Simulation summary

At the PBEsol level, CsY2TlS4 (P-6m2) shows a m$_h$* (harmonic average over directions) of 0.664 m₀.

At the MS2 level, Al3GaO4 (C2) (+2% biaxial strain in the (001) plane, other dimensions held) shows a m$_h$* (harmonic average over directions) of 1.246 m₀.

At the WC level, Ca2SiGeO6 (Fm-3m) shows a m$_h$* (harmonic average over directions) of 0.886 m₀.

According to r2SCAN+rVV10, C$_6$H$_{10}$INO$_2$ (P$\bar{1}$) has a m$_h$* (harmonic average over directions) of 3.051 m₀.

At the PBEsol level, CsTlIn$_2$I$_4$ (P2/m) (remark: doubtful) shows a m$_h$* (harmonic average over directions) of 0.925 m₀.

At the mTASK level, TlInRuH$_6$ (P312) shows a m$_h$* (harmonic average over directions) of 1.135 m₀.

According to r2SCAN, LiNbO3-type MgTiO3 (R3c) (+2% biaxial strain in the (0001) plane, other dimensions held) has a m$_h$* (harmonic average over directions) of 2.261 m₀, an E$_{strained}$ − E$_{unstrained}$ of 11.17 meV atom⁻¹ and an avg. in-plane stress (+ = tension) of 8.383 GPa.

At the r2SCAN+D3(BJ)-ATM level, C$_3$H$_4$I$_2$O$_2$ (P2$_1$/c) (external pressure of 0.5 GPa) shows a m$_h$* (harmonic average over directions) of 1.992 m₀.

According to rev-vdW-DF2, CuAgC$_4$N$_6$ (Amm2) ((2+2) SL) (remark: doubtful: it relaxed to a cell whose proportions differ from the given one's by over 8%) has a m$_h$* (harmonic average over directions) of 3.327 m₀.

According to r2SCAN, SrScTe3 (C2/m) (remark: doubtful) has a m$_h$* (harmonic average over directions) of 0.548 m₀.

According to r2SCAN, Cd$_3$ZnS$_2$Te$_2$ (P3m1) has a m$_h$* (harmonic average over directions) of 0.319 m₀.

At the r2SCAN level, Li7O2Cl3 (I4/mmm) (remark: doubtful) shows a m$_h$* (harmonic average over directions) of 1.660 m₀.

According to PBEsol+U, Mg$_2$ZnHgS$_4$ (P$\bar{4}$2m) has a m$_h$* (harmonic average over directions) of 0.462 m₀.

According to PBEsol, Rb4H3Cl (Pm-3m) has a m$_h$* (harmonic average over directions) of 1.113 m₀, a shear modulus (VRH average) of 8.69 GPa, a Hill Young's modulus E$_H$ of 21.61 GPa, a highest Γ-point phonon frequency of the simulation cell of 479.1 1/cm, a RbCl–RbH mixing energy (Fm$\bar{3}$m endmembers as reference) of 26.63 meV atom⁻¹ and a polycrystalline Poisson's ratio ν (Hill average) of 0.243.

According to PBEsol, PbBeZn$_2$Te$_4$ (P3m1) has a m$_h$* (harmonic average over directions) of 0.327 m₀.

At the r2SCAN level, BeZn$_4$Se$_5$ (I$\bar{4}$) shows a m$_h$* (harmonic average over directions) of 0.318 m₀.

At the r2SCAN level, MgHg2Te3 (Cc) shows a m$_h$* (harmonic average over directions) of 0.159 m₀, a shear modulus (VRH average) of 13.71 GPa, a Hill Young's modulus E$_H$ of 36.82 GPa, a polycrystalline Poisson's ratio ν (Hill average) of 0.343 and a longitudinal wave velocity of the polycrystalline aggregate of 2.993 km s⁻¹.

At the LDA level, Ba3GeS4 (P4/mmm) shows a m$_h$* (harmonic average over directions) of 0.399 m₀.

At the rev-vdW-DF2 level, ScAlTe3 (Cmc21) shows a m$_h$* (harmonic average over directions) of 0.301 m₀.